DFT results

r²SCAN run on hexagonal La3CuSnSe7 (P6_3), +2% biaxial strain in the (0001) plane, other dimensions held finished: mean distance to the nearest neighbour = 2.603 Å, shortest distance from Cu to its first shell of neighbours = 2.387 Å, longest distance from Cu to its first shell of neighbours = 2.387 Å
r2SCAN+rVV10 run on monoclinic Rb2TmBiS4 (P2/m) (remark: 4f levels left out) finished: energy above hull = 0.0 meV/atom, density = 5.17 g/cm³, formation energy with spin-orbit coupling = -1.518 eV/atom